Crystal; Space group; Functional; Elastic constant (C44) [GPa]; Elastic constant (C55) [GPa]; Elastic constant (C66) [GPa]; Elastic constant (C15) [GPa]; Elastic constant (C25) [GPa]; Elastic constant (C35) [GPa]
La₃AgO₆; No. 10; DFT-r2SCAN; 14.5; 72.5; 48.7; -12.0; -10.4; -30.5